r2SCAN meta-GGA predicts that CuDyOSe [P4/nmm] has a cell volume (8 atoms) of 130.1 Å³.
r2SCAN+rVV10 gives NpO8PbTe2 [C2/m] a conventional cell volume (Z = 2) of 381.6 Å³.
r2SCAN meta-GGA predicts that rock-salt SeZr has a conventional cell volume of 164.0 Å³ and a number of atoms in the cell of 8.
HSE06 hybrid DFT gives BeGeN4SiZn [Pmn2_1] a cell volume V (Z = 4) of 309.4 Å³.
vdW-DF gives AgBaMg2Zn [I4mm] a cell volume V (10 atoms) of 278.7 Å³.
r2SCAN+rVV10 predicts that Bi2MnHfS6 [C2/m] has a cell volume V (140 atoms) of 3231 Å³ and a volume per atom of 23.08 Å³.
SevenNet-l3i5 (machine-learned potential) predicts that Cl3HgTl [Pnma] has a unit cell volume (20 atoms) of 642.5 Å³.
rVV10 gives cubic Mg2Sn a cell volume V (12 atoms) of 319.4 Å³.
r2SCAN meta-GGA predicts that Li6O6W [R-3] has a volume of the unit cell (hexagonal axes) of 366.2 Å³, a number of formula units Z of 3 and a volume per atom of 9.390 Å³.
vdW-DF predicts that fluorite CaF2 has a cell volume of 174.2 Å³ and a number of formula units Z of 4.
vdW-DF-cx predicts that HgSiSr [P6_3/mmc] has a cell volume V of 153.6 Å³, a number of formula units Z of 2 and a volume per atom of 25.59 Å³.
r2SCAN meta-GGA predicts that Ac2ZnGe [Fm-3m] has a volume of the unit cell (Z = 4) of 473.8 Å³ and a volume per atom of 29.61 Å³.
DFT (PBEsol) predicts that I3K6N [Fm-3m] has a volume of the conventional unit cell of 1699 Å³ and a number of formula units Z of 4.
r2SCAN meta-GGA predicts that Ac2PdHg [Fm-3m] has a cell volume of 482.4 Å³, a number of atoms in the cell of 16 and a volume per atom of 30.15 Å³.
PET-MAD-S 1.6 (machine-learned potential) gives Ti6RhCu [I4/mmm] a volume of the unit cell (Z = 2) of 252.8 Å³.
MACE-MPA-0 (machine-learned potential) gives MgCdZn2Se4 [I-4m2] a cell volume (16 atoms) of 334.1 Å³.
HSE06+D3 gives CuHgInTe3 [Cm] a cell volume (12 atoms) of 364.6 Å³ and a volume per atom of 30.38 Å³.
r2SCAN+rVV10 gives GeSe2Th3 [Immm] a cell volume of 320.8 Å³ and a number of atoms in the cell of 12.
r2SCAN meta-GGA predicts that La7O7Se5V [Cmcm] has a unit cell volume (80 atoms) of 1670 Å³.
DFT (PBEsol) gives AsCs4PZn [R3m] a unit cell volume (hexagonal axes, Z = 3) of 891.2 Å³ and a volume per atom of 42.44 Å³.
r2SCAN+U gives HfMnO6Sn [P4_2nm] a cell volume of 203.4 Å³ and a number of atoms in the cell of 18.
r2SCAN meta-GGA gives CMoSiW [P3m1] a cell volume V (4 atoms) of 50.05 Å³.
DFT (PBEsol) predicts that AsPt2SnSr [P2_1/m] has a volume of the unit cell (Z = 2) of 209.6 Å³.
MACE-MPA-0 (machine-learned potential) predicts that O6OsSr2Zr [P4/mmm] has a unit cell volume of 137.6 Å³ and a number of formula units Z of 1.